Computed values

CuAuAl2Te4 in I-4 was studied in r2SCAN+rVV10 shifted to the HSE06 gap, where its refractive index at 589 nm (across c) equals 3.46 and its refractive index at 589 nm (along c) equals 3.43.

a (11-20)-oriented BaCl2 surface in R-3m, rhombohedral was studied in r2SCAN+rVV10, where its surface ionization energy equals 6.98 eV.

Within r²SCAN, ScMg2Ag8 in C2/m, monoclinic is found to have a width of hyperbolic range of 0.00 eV and a mean interband ε2 from 800 to 2500 nm of 47.

Within r2SCAN+rVV10, Y6PtTe3Se2 in C2/m, monoclinic is found to have a magnetic moment of 0.04 μB/atom.

Within r²SCAN, RbYBe2Br8 in R-3, rhombohedral is found to have a r2SCAN gap without the coupling of 3.56 eV.

Within r²SCAN, Rh3InAl2 in P4/mmm is found to have a states at the Fermi level of 0.28 per eV per atom.

FeCr2O4 in I41/amd (at 600 K) was studied in r2SCAN+U, where its cubic forces at classical thermal displacements percent of harmonic equals 21, its four phonon percent of heat carrying phonons scattering equals 16 and its tunnelling percent of conductivity equals 8.

Within HSE06, CsTc3Se4Br2 in P21/c, monoclinic is found to have a computed band gap of 1.61 eV.

Within r2SCAN shifted to the HSE06 gap, LaSnF7 in P21/c is found to have an onset of direct absorption at 1 per μm of 8.02 eV, a computed onset above band gap of 0.18 eV, an onset of direct absorption at 10 per μm of 8.70 eV, a direct absorption at 589 nm of 0.00 per μm and an efficiency of an ideal solar cell 0.5 μm thick by direct absorption of 0.0 %.

Within r2SCAN+rVV10, BaSnBi in Cmcm, orthorhombic is found to have a width of hyperbolic range of 0.00 eV and a mean interband ε2 from 800 to 2500 nm of 32.

a (1 0 1)-oriented Bi2B8O15 surface in P-1, triclinic (B termination above half a layer of O, half a layer of B, half a layer of O, O and O) was studied in r²SCAN, where its filled surface states above valence top equals 0.51 eV, its empty surface states below conduction bottom equals 0.15 eV and its tensile surface stress averaged over directions equals -0.2 N/m.

a (1 0 0)-oriented BaAu2Al surface in Pnma, orthorhombic (Au termination above Au and Ba) was studied in r²SCAN, where its outer atoms move out from slab middle (Au) equals -0.21 Å.